At the DFT-r2SCAN level, Rh3Al4 (R-3m) shows a states at the Fermi level per eV per atom of its element (Rh 4d) of 0.52 and a states at the Fermi level per eV per atom of its element (Al 3p) of 0.33.